Simulation summary

Crystal  Space group  Theory  Reflectivity (450 nm) [%]  Reflectivity (550 nm) [%]  Reflectivity (633 nm) [%]  Reflectivity (650 nm) [%]
Mn2Pd4GaSb  R-3m, no. 166  r2SCAN meta-GGA  39  41  49  52
Ba2RhO4  I4/mmm, no. 139  r2SCAN meta-GGA  15  15  24  26
LaMg2Cu  Cmcm  r2SCAN meta-GGA  67  69  68  68
BaPdIn2  Cmcm, no. 63  r2SCAN meta-GGA  49  50  52  52